Simulation summary

Cu<sub>2</sub>ZnSiS<sub>4</sub> [Pmn2<sub>1</sub>], S(2p3/2) photoemission peak by HSE06 -> binding energy from the valence band top 161.57 eV